Simulation summary

Crystal  Space group  System  Theory  Remark  Result
Ti4CoHg3  P4/mmm  on the lattice of Ti4CoZn3  HSE12  -  theoretical electronic band gap 0.00 eV
Fe2HfGe  Fm-3m  -  r2SCAN  may be too low, without LO-TO splitting  phonon cutoff frequency 317 cm^-1
GeSi2As3  C2/m  arsenic vacancy defect (v(As)), site 4i at 0.34 0 0.95, in the growth that favours it most  r2SCAN+rVV10 with HSE06 band edges  further charges may be stable  formation energy (charge 0, Fermi level at VBM) 2.35 eV; formation energy (charge -1, Fermi level at VBM) 2.50 eV; formation energy (charge -2, Fermi level at VBM) 3.71 eV; formation energy (charge -3, Fermi level at VBM) 5.15 eV
Ti2Mn3Ge  P6_3/mmc  -  r2SCAN  -  theoretical density 6.51 g cm⁻³; signed distance to the hull of all other phases (positive above) 59 meV per atom; atomization energy per atom 4.11 eV/atom; density of states at the Fermi energy 0.58 per eV per atom